DFT-r2SCAN run on Cm2PN4 in Pnma finished: curium 6d projected DOS at the Fermi energy per eV per curium atom = 0.094, curium 5f projected DOS at the Fermi energy per eV per curium atom = 0.21, N_3p(E_F) of P in states/(eV·P atom) = 0.011, N_2p(E_F) of N in states/(eV·N atom) = 0.38